DFT-r2SCAN run on RuPt (R-3m) finished: cell volume (hexagonal axes, 12 atoms) = 173.3 Å³
PET-OMat-S (machine-learned potential) run on TaSi3C2Ge2 (#6) finished: cell volume = 116.9 Å³, number of atoms in the cell = 8
DFT-PBEsol run on PdAuAg2Ga6 (#3) finished: cell volume = 175.3 Å³, number of atoms in the cell = 10
DFT-HSE06 run on Nb3Ru6InGa2 (Immm) finished: cell volume (Z = 2) = 356.6 Å³
DFT-r2SCAN run on Cr4Si2N7 (P-3m1) finished: cell volume (Z = 1) = 124.3 Å³
PET-OMat-S (machine-learned potential) run on Hg5S3SeTe (#160) finished: cell volume (hexagonal axes, 30 atoms) = 888.1 Å³
PET-MAD-S 1.6 (machine-learned potential) run on RbNaCdSnCl6 (R3) finished: cell volume (hexagonal axes, 30 atoms) = 866.6 Å³
DFT-r2SCAN run on In3GaP3Sb (#38) finished: cell volume = 423.3 Å³, number of formula units Z = 2
r2SCAN+rVV10 run on NaYS2 (R-3m) finished: cell volume (hexagonal axes, Z = 3) = 267.0 Å³, volume per atom = 22.25 Å³
r2SCAN+U run on Mn2CrSbO6 (#146) finished: cell volume (hexagonal axes, Z = 3) = 340.5 Å³
rVV10 run on anatase (TiO2) finished: cell volume = 141.0 Å³, number of formula units Z = 4, volume per atom = 11.75 Å³
DFT-r2SCAN run on Na5Au4O8F (#12) finished: cell volume (36 atoms) = 474.1 Å³, volume per atom = 13.17 Å³
mBEEF run on AgAlSeS (#9) finished: cell volume = 369.3 Å³, number of formula units Z = 4
DFT-r2SCAN run on LaY2BiTe2 (#12) finished: cell volume = 381.6 Å³, number of atoms in the cell = 12
PET-OMat-S (machine-learned potential) run on Ti3Si (#59) finished: cell volume (8 atoms) = 125.1 Å³
r2SCAN0 run on C14 ScMn2 finished: cell volume (12 atoms) = 242.0 Å³
DFT-r2SCAN run on NbNi12Sb3 (#123) finished: cell volume = 199.7 Å³, number of atoms in the cell = 16, volume per atom = 12.48 Å³
DFT-PBEsol run on MnFeAl (#107) finished: cell volume (Z = 2) = 66.85 Å³
DFT (LDA) run on 3C-SiC (#216) finished: cell volume = 81.64 Å³, number of atoms in the cell = 8
PET-OMat-S (machine-learned potential) run on NdLaCrGa6 (F-43m) finished: cell volume = 718.1 Å³, number of atoms in the cell = 36
r2SCAN+rVV10 run on C9H9BrCuN5 (#2) finished: cell volume = 524.0 Å³, number of formula units Z = 2
DFT-PBEsol run on PtNiSi4 (#166) finished: cell volume (hexagonal axes) = 262.4 Å³, number of formula units Z = 3
DFT-PBEsol run on SnGeSi2O8 (#65) finished: cell volume = 222.8 Å³, number of atoms in the cell = 24
DFT (LDA) run on MoCl6 (#229) finished: cell volume = 429.2 Å³, number of formula units Z = 2
HSE06+D3 run on Rn (#194) (remark: doubtful: two programs disagree under rVV10) finished: cell volume = 153.8 Å³, number of atoms in the cell = 2, volume per atom = 76.91 Å³
DFT-PBEsol run on Cs (Im-3m) finished: cell volume (2 atoms) = 217.0 Å³
DFT-HSE06 run on Sr2Te3 (P-1) finished: cell volume = 188.9 Å³, number of atoms in the cell = 5
r2SCAN+D3(BJ) run on TaWSe3Te (#156) finished: cell volume (6 atoms) = 135.1 Å³
PBEsol+SOC run on MgTiAuZn (F-43m) finished: cell volume (Z = 4) = 258.3 Å³
DFT-r2SCAN run on Eu2LuS3 (P-3m1) finished: cell volume (6 atoms) = 137.2 Å³, volume per atom = 22.86 Å³
r2SCAN+rVV10 run on Fr3Pu2Cl8 (#2) finished: cell volume (Z = 1) = 469.4 Å³
DFT-r2SCAN run on CaNbO3 (#140) finished: cell volume (Z = 4) = 247.2 Å³